MgB9N [R-3m, No. 166] was studied in GW (G0W0@r²SCAN), where its calculated direct band gap equals 2.73 eV, its Z factor at the valence band edge equals 0.80 and its quasi-particle pole strength at the conduction band bottom equals 0.82.

TaSb3O8 [P1, No. 1] was studied in r²SCAN, where its calculated direct band gap equals 2.60 eV and its calculated energy gap including spin-orbit interaction equals 2.59 eV.